First-principles data

Ba2Mg4InSi3 (space group No. 115); r2SCAN; energy above the hull (EAH): 56 meV/atom; energy of cohesion: 3.09 eV per atom; N(EF): 0.28 per eV per atom; bare linear specific-heat coefficient γb: 6.5 mJ/(mol K²); crystallographic density Dx: 3.75 g/cm^3
LaMg5Ir2 (space group Immm); r2SCAN; energy above the hull (EAH): 13 meV/atom; energy of cohesion: 3.76 eV per atom; N(EF): 0.39 per eV per atom; bare linear specific-heat coefficient γb: 7.44 mJ/(mol K²); crystallographic density Dx: 6.31 g/cm^3; E_form (SOC): -0.401 eV per atom
BaNiCu2 (space group No. 160); r2SCAN; energy above the hull (EAH): 16 meV/atom; energy of cohesion: 3.63 eV per atom; N(EF): 0.54 per eV per atom; bare linear specific-heat coefficient γb: 5.12 mJ/(mol K²); crystallographic density Dx: 6.54 g/cm^3
Zn3Al5 (space group No. 123); r2SCAN; energy above the hull (EAH): 17 meV/atom; energy of cohesion: 2.78 eV per atom; N(EF): 0.33 per eV per atom; bare linear specific-heat coefficient γb: 6.32 mJ/(mol K²); crystallographic density Dx: 4.47 g/cm^3
Ca2MgAgN (space group No. 123); r2SCAN; energy above the hull (EAH): 89 meV/atom; energy of cohesion: 3.26 eV per atom; N(EF): 0.44 per eV per atom; bare linear specific-heat coefficient γb: 5.20 mJ/(mol K²); crystallographic density Dx: 3.68 g/cm^3
Zr4Ta3 (space group I4/mmm); r2SCAN; energy above the hull (EAH): 141 meV/atom; energy of cohesion: 6.53 eV per atom; N(EF): 1.42 per eV per atom; bare linear specific-heat coefficient γb: 23.52 mJ/(mol K²); crystallographic density Dx: 10.33 g/cm^3; E_form (SOC): 0.136 eV per atom
TaRh2Au (space group No. 59); r2SCAN; energy above the hull (EAH): 36 meV/atom; energy of cohesion: 6.00 eV per atom; N(EF): 0.54 per eV per atom; bare linear specific-heat coefficient γb: 5.12 mJ/(mol K²); crystallographic density Dx: 15.83 g/cm^3; E_form (SOC): -0.459 eV per atom
La2PdPt (space group No. 166); r2SCAN; energy above the hull (EAH): 51 meV/atom; energy of cohesion: 5.43 eV per atom; N(EF): 0.56 per eV per atom; bare linear specific-heat coefficient γb: 5.28 mJ/(mol K²); crystallographic density Dx: 8.83 g/cm^3; E_form (SOC): -0.988 eV per atom